First-principles data

r²SCAN run on quartz-type BAsO4, for T = 600 K finished: lattice thermal conductivity within one 100 nm grain (a) = 3.0 W/(m K), lattice thermal conductivity within one 100 nm grain (b) = 3.0 W/(m K), lattice thermal conductivity within one 100 nm grain (c) = 5.2 W/(m K)
r²SCAN run on Al4P3As in P-4m2, +1% biaxial strain in the (001) plane finished: lowest optical phonon at the zone centre (negative if imaginary) = 104.6 cm⁻¹
r²SCAN run on BaPdAgSn2 in I-4m2 finished: nearest neighbours (Ag–Sn) = 2.74 Å, nearest neighbours (Pd–Sn) = 2.74 Å, nearest neighbours (Ba–Pd) = 3.67 Å
r²SCAN+rVV10 run on CuAg2RbTe2 in No. 12 finished: energy above hull = 18 meV/atom, cohesive energy = 3.14 eV/atom, density = 6.37 g/cm³, formation energy with spin-orbit coupling = -0.417 eV/atom
r²SCAN run on AuCaSb(0001) surface in No. 194, terminated by half a layer of Ca over AuSb finished: surface energy = 0.71 J/m2
r²SCAN run on ThNa2P2 in No. 164 finished: electron mass (in the ab plane) = 0.69 m_e, electron mass (along c) = 1.1 m_e
r²SCAN run on TlSO3F in No. 62 finished: mean Bader charge (Tl) = 0.91 e, mean Bader charge (S) = 4.03 e, mean Bader charge (O) = -1.40 e, mean Bader charge (F) = -0.73 e
HSE run on HgF2 in No. 62, +3% [100] uniaxial strain finished: lowest optical phonon at the zone centre (negative if imaginary) = 28.85 cm⁻¹
r²SCAN+rVV10 run on ZnTiO3(10−14) (ilmenite structure) covered by Cu3Au(111) finished: spacing = 1.59 Å
r²SCAN run on film of crystalline Ti3VN4 on amorphous HfO2, interfacial oxygen 4.5 nm⁻² (remark: a learned potential made the glass) finished: work function of the parted electrode = 6.166 eV
r²SCAN run on Ir4Sr3Si4 in No. 217 finished: calculated band gap with spin-orbit coupling = 0.00 eV
HSE run on CrPt3 in P63/mmc finished: net moment = 0.62 μB/atom; vs experimental value: CrPt3 (Cu3Au type, Pm-3m): saturation moment per atom = 0.545 μB (0 K, ordered state)
GGA-PBEsol run on Ni2Rh5 in No. 139, pressurized to 4 GPa finished: volume = 12.5 Å³/atom
r²SCAN run on Ga2Co3La(20-21) surface in No. 191, terminated by 2 Co over Co and, on the other side, terminated by 2 Ga over 2 Co finished: mean surface energy = 1.40 J/m², mean tensile surface stress averaged over directions = 2.0 N/m
HSEsol run on In2CuPt2MnTi2 in No. 115 (remark: doubtful: the cell isn't fully relaxed) finished: density of states within about 0.2 eV of the Fermi level = 0.359 states/eV per atom, spin polarisation near the Fermi level = -52.91 %, largest spin moment on one atom = 4.237 μB
r²SCAN+rVV10 shifted to the HSE06 gap run on Rb2ZnBr4 in P21/c finished: refractive index at 589 nm (along a) = 1.75, refractive index at 589 nm (perpendicular to the ab plane) = 1.75, refractive index at 589 nm (along b) = 1.76
r²SCAN run on CaRuO4F in C2/m finished: mean spins with what they induce (Ru) = 1 μB
r²SCAN run on Sn2CuLi2 in No. 141 finished: permittivity at 633 nm (ε1) = 4.1, permittivity at 633 nm (ε2) = 6.0
HSE06 with spin–orbit coupling run on AgYTe2 in No. 113, hole transport finished: Seebeck coefficient at 300 K (doping 1e+18 per cm³) = 388 μV/K, Seebeck coefficient at 300 K (doping 1e+19 per cm³) = 214 μV/K, Seebeck coefficient at 300 K (doping 1e+20 per cm³) = 95 μV/K, Seebeck coefficient at 300 K (doping 1e+21 per cm³) = 32 μV/K
r²SCAN run on a-B33Mo17Ni50 (remark: a learned potential made the glass) finished: Kubo-Greenwood resistivity at 300 K = 161 μΩ cm
r²SCAN+rVV10 run on C10H9ClO2 in P-1 finished: electron mass (at 23° from [1−11]) = 2.1 m_e, electron mass (at 23° from [10−1]) = 6.3 m_e, electron mass (at 23° from [110]) = 19 m_e
r²SCAN run on Ca2CdO3 in Immm finished: lattice constant a = 3.377 Å, lattice constant b = 4.768 Å, lattice constant c = 10.04 Å, density = 4.941 g/cm³, mean distance to the nearest neighbour = 2.373 Å
r²SCAN run on Al2NiS4 in No. 91 finished: field gradient Vzz (Ni) = 0.56 ×10²¹ V/m², field gradient's asymmetry (Ni) = 0.82, quadrupole coupling size (Ni) = 2.20 MHz, highest NQR line (Ni) = 1.22 MHz
r²SCAN with spin–orbit coupling run on marcasite-type RuAs2 in No. 58, conduction electrons (remark: The undoped crystal's own electrons and holes change the coefficient by 10 μV/K or more up to 10¹⁸ per cm³ at 600 K and up to 10¹⁹ at 900 K, and the second set's often at heavier doping and lower temperature too. Those values hang on the gap, and on giving electrons and holes the same relaxation time. r2SCAN usually makes a gap too narrow. HSE06 gives these bands a gap of 0.97 eV) finished: Seebeck coefficient at 900 K (doping 1e+18 per cm³) = -5 μV/K, Seebeck coefficient at 900 K (doping 1e+19 per cm³) = -194 μV/K, Seebeck coefficient at 900 K (doping 1e+20 per cm³) = -302 μV/K, Seebeck coefficient at 900 K (doping 1e+21 per cm³) = -149 μV/K
r²SCAN run on MgMnSe2 in R-3m finished: energy of formation = -1.17 eV/atom
GGA-PBEsol run on Zr5N6 in C2/m, (10-1) surface finished: surface energy = 1.34 J/m2
HSE run on PtSn2TiS8 in No. 8, pressurized to 1 GPa finished: calculated band gap = 0.39 eV
MACE-MPA-0 (machine-learned potential) run on CuNb in No. 123 finished: shear modulus (Hill average) = 50.12 GPa, Young's modulus (Hill average) = 135.9 GPa, elastic constant C11 = 208.5 GPa, elastic constant C12 = 132.3 GPa, elastic constant C13 = 130.6 GPa, elastic constant C33 = 207.4 GPa
r²SCAN+rVV10 run on rhombohedral B13C2(01-15) on B1 MgO(100) (remark: this method failed a lab check: work of separation) finished: work of separation = 1.32 J/m²
r²SCAN run on Ba4Mn3TiO12 in R-3m finished: Curie Weiss temperature = -236 K
GGA-PBEsol run on Ta2Pd in P4/nmm finished: volume = 16.6 Å³/atom
r²SCAN run on In2ZnGeO6 in No. 146 finished: static permittivity = 14.8